Simulation summary

PBEsol predicts that VMnSb2Br2 [Pm] has a volume of the conventional unit cell of 142.2 Å³ and a number of formula units Z of 1.
PBE gives hcp Pd [P6_3/mmc] a cell volume V (2 atoms) of 31.11 Å³.
r2SCAN gives Ni3CrS4 [P-43m] a unit-cell volume of 138.5 Å³, a number of atoms in the cell of 8 and a volume per atom of 17.31 Å³.
PBEsol predicts that AgAlS2 [R-3m] has a volume of the conventional unit cell (hexagonal axes) of 231.3 Å³ and a number of atoms in the cell of 12.
HSE06 gives Zn3S2Se [Imm2] a unit cell volume (Z = 2) of 251.7 Å³ and a volume per atom of 20.98 Å³.
PBE predicts that SiO2 [R32] has a unit-cell volume (hexagonal axes, 27 atoms) of 442.8 Å³.
PET-MAD-S 1.6 (machine-learned potential) gives ordered SnS0.25Se0.75 [Pmmm] a cell volume of 214.1 Å³, a number of atoms in the cell of 8 and a volume per atom of 26.76 Å³.
r²SCAN+U predicts that IrFeCu2O4 [P-3m1] has a unit cell volume of 95.12 Å³, a number of atoms in the cell of 8 and a volume per atom of 11.89 Å³.